At the PET-MAD-S 1.6 (machine-learned potential) level, CuAu5 (P2/m) shows a unit cell volume of 100.8 Å³, a number of atoms in the cell of 6 and a volume per atom of 16.80 Å³.

At the r2SCAN level, ScZr3N4 (Pm-3m) shows a unit cell volume of 94.96 Å³ and a number of formula units Z of 1.

At the r2SCAN level, ordered Sn0.4Ge0.6 (R-3m) shows a unit cell volume (hexagonal axes) of 830.9 Å³, a number of atoms in the cell of 30 and a volume per atom of 27.70 Å³.

According to PET-OMat-S (machine-learned potential), VW2 (C2/m) has a unit cell volume (12 atoms) of 182.8 Å³.

According to r2SCAN+SOC, V2W (P63/mmc) has a unit cell volume of 169.0 Å³ and a number of formula units Z of 4.

At the r2SCAN level, LiSmP4O12 (C2/c) shows a unit cell volume of 903.6 Å³ and a number of formula units Z of 4.

At the PBEsol level, CsLiGeF6 (C2) shows a unit cell volume of 300.4 Å³ and a number of atoms in the cell of 18.

At the rVV10 level, Sn3PbF4Br4 (Cm) shows a unit cell volume of 631.6 Å³ and a number of atoms in the cell of 24.

According to r2SCAN, Co3Ni4CuSi16 (R-3m) has a unit cell volume (hexagonal axes) of 923.8 Å³ and a number of atoms in the cell of 72.

At the r2SCAN level, Zr12Ag2ZnGa (Fm-3) shows a unit cell volume of 1343 Å³, a number of formula units Z of 4 and a volume per atom of 20.99 Å³.

At the PBEsol level, Ir2As2TeSe (P21) shows a unit cell volume of 222.9 Å³ and a number of formula units Z of 2.

According to r2SCAN, Rh4Pd4Ge (I4/mmm) has a unit cell volume (18 atoms) of 257.8 Å³.

At the r2SCAN-L level, Ba2Lu2O5 (P4/mmm) shows a unit cell volume of 155.3 Å³ and a number of atoms in the cell of 9.

According to PBEsol, MoSb (P-6m2) has a unit cell volume (2 atoms) of 38.54 Å³.

At the r2SCAN level, Sc3PtAu2 (P4/mmm) shows a unit cell volume of 112.8 Å³, a number of formula units Z of 1 and a volume per atom of 18.79 Å³.

At the r2SCAN+rVV10 level, BaErAuTe3 (Cmcm) shows a unit cell volume of 748.3 Å³ and a number of atoms in the cell of 24.